We ran DFT (PBEsol) on Sc8C2N3 (C2/m) and found that its lowest Γ-point phonon frequency excluding acoustic modes (imaginary reported as negative) is 192.0 cm-1.
We ran DFT (r2SCAN) on BaLaF6 (P-1) and found that its net magnetization is 0.091 T.